{"compound": "HfTaSe4", "space_group": "C2/m", "method": "r2SCAN+rVV10", "total magnetic moment [μB/formula unit]": 0.00}
{"compound": "NaNb2O4", "space_group": "Imm2", "method": "r2SCAN", "remark": "the magnetic order is undecided", "total magnetic moment [μB/formula unit]": 0.34}
{"compound": "Na2Cu(CO3)2·3H2O", "space_group": "P21/c", "method": "r2SCAN+rVV10", "total magnetic moment [μB/formula unit]": 1.0}
{"compound": "Re6RuOs", "space_group": "P-6m2", "method": "HSE06", "total magnetic moment [μB/formula unit]": 0.00}
{"compound": "LuFeC2", "space_group": "P4/nmm", "method": "r2SCAN+rVV10", "remark": "another spin order may be lower", "total magnetic moment [μB/formula unit]": 1.78}
{"compound": "LaCo2AsN", "space_group": "Cmcm", "method": "PBEsol", "remark": "other calculations of this phase find no net moment", "total magnetic moment [μB/formula unit]": 1.44}
{"compound": "Ti6CO2", "space_group": "P-31m", "method": "r2SCAN", "total magnetic moment [μB/formula unit]": 0.00}
{"compound": "Co2AgCu", "space_group": "Pmma", "method": "PBEsol", "remark": "another spin order may be lower", "total magnetic moment [μB/formula unit]": 3.08}
{"compound": "TaMoCo3Al3", "space_group": "Pmm2", "method": "r2SCAN", "remark": "another spin order may be lower", "total magnetic moment [μB/formula unit]": 4.47}
{"compound": "PbFCl-type calcium fluoride bromide", "method": "vdW-DF3-opt2", "total magnetic moment [μB/formula unit]": 0.00}
{"compound": "Pd2Co3In3", "space_group": "P-62m", "method": "optPBE-vdW", "remark": "another spin order may be lower", "total magnetic moment [μB/formula unit]": 4.15}
{"compound": "Rb2Pd", "space_group": "Fm-3m", "method": "r2SCAN", "total magnetic moment [μB/formula unit]": 0.00}
{"compound": "Zr3CuSi3As3", "space_group": "P4/nmm", "method": "r2SCAN", "total magnetic moment [μB/formula unit]": 0.00}
{"compound": "Nb3Rh", "space_group": "Pm-3n", "method": "r2SCAN+rVV10", "total magnetic moment [μB/formula unit]": 0.00}
{"compound": "Sc5In2Bi2", "space_group": "Cmce", "method": "r2SCAN", "remark": "the magnetic order is undecided", "total magnetic moment [μB/formula unit]": 0.81}
{"compound": "TaMoO4", "space_group": "P2/c", "method": "HSE06", "total magnetic moment [μB/formula unit]": 0.00}